First-principles data

Crystal; Space group; System; Theory; Result; measured
NaCl-type LaS; -; -; r2SCAN+rVV10; "vib. entropy (50 K) 7.4 J/(mol K); vib. entropy (100 K) 23.0 J/(mol K); vib. entropy (200 K) 48.8 J/(mol K); vib. entropy (298 K) 66.8 J/(mol K); vib. entropy (600 K) 100.4 J/(mol K); vib. entropy (1000 K) 125.6 J/(mol K)"; standard entropy = 73.2 J/(mol K) (cubic, 298 K)
Mg14NiCoO16; Pmmm; -; r2SCAN+U; "Cv (T = 50 K) 19 J/(mol K); Cv (T = 100 K) 141 J/(mol K); Cv (T = 200 K) 438 J/(mol K); Cv (T = 298 K) 595 J/(mol K); Cv (T = 600 K) 739 J/(mol K); Cv (T = 1000 K) 774 J/(mol K)"; -
CrVO4-type InPO4; No. 63; -; r2SCAN; "Cv (T = 50 K) 15.0 J/(mol K); Cv (T = 100 K) 40.2 J/(mol K); Cv (T = 200 K) 76.8 J/(mol K); Cv (T = 298 K) 98.4 J/(mol K); Cv (T = 600 K) 129.6 J/(mol K); Cv (T = 1000 K) 141.6 J/(mol K)"; -
tetragonal Ru4CoAl5; No. 123; (110) surface plane, slab thickness = 4.2 Å; PBEsol+DMFT; Sommerfeld coefficient 52.35 mJ/(mol K²); -